DFT results

Q: What does r2SCAN with HSE06 band edges give for a Ni3B/GaSb (001) Schottky junction (remark: this method failed its lab check)?
A: The n-SBH is 0.35 eV and the p-SBH is 0.19 eV.